DFT results

Within r2SCAN, MoAl8Ca3O16 (space group No. 1) is found to have a ΔEf of -3.12 eV/atom.